Calculated properties

[r2SCAN meta-GGA] Fe6Ge6Tb [No. 63]: states at the Fermi level = 0.35 per eV per atom
[r2SCAN meta-GGA] Pd5Pt2Zn2 [Cc]: states at the Fermi level = 1.00 per eV per atom
[r2SCAN meta-GGA] AsLaRh [No. 187]: states at the Fermi level = 0.65 per eV per atom
[r2SCAN meta-GGA] Ba2Ni5Sn4 [No. 12]: states at the Fermi level = 0.61 per eV per atom
[r2SCAN meta-GGA] Ba2Cu5Si4 [No. 12]: states at the Fermi level = 0.31 per eV per atom
[r2SCAN meta-GGA] Al5Cu [No. 123]: states at the Fermi level = 0.35 per eV per atom
[r2SCAN meta-GGA] HfIr3Ga2 [P4/mmm]: states at the Fermi level = 0.22 per eV per atom
[r2SCAN meta-GGA] Ag5Al5Ba2 [No. 47]: states at the Fermi level = 0.41 per eV per atom